First-principles data

| formula | symmetry | theory | lowest Γ-point optical phonon frequency (r2SCAN, negative if imaginary) [1/cm] | r2SCAN wavenumber of the highest optical mode at Γ excluding the non-analytical term [1/cm] | ω_min at cell-doubling q-points (r2SCAN, negative if imaginary) [1/cm] | r²SCAN minimum phonon frequency (negative if imaginary, otherwise set to 0) [1/cm] | ω_max (r2SCAN) [1/cm] | mean vibrational frequency from the r²SCAN functional [1/cm] |
|---|---|---|---|---|---|---|---|---|
| hexagonal ThNi2Ir3 | No. 191 | r2SCAN, harmonic | 44 | 294 | 41 | 0 | 310 | 149 |
| cubic HfTi3N4 | No. 221 | r2SCAN, harmonic | 193 | 625 | 103 | 0 | 729 | 364 |